indium tantalate (InTaO4) (Cmcm) | DFT (PBE) | volume of the conventional unit cell (24 atoms): 370.3 Å³ | volume per atom: 15.43 Å³
AlCuOs (P4/nmm) | DFT (PBEsol) | cell volume (Z = 2): 78.26 Å³
Mo2Nb (I4/mmm) | DFT-LDA | unit cell volume (6 atoms): 94.91 Å³
Hg5Se4Te (I-4m2) | DFT (PBE) | volume of the unit cell: 639.8 Å³ | number of atoms in the cell: 20 | volume per atom: 31.99 Å³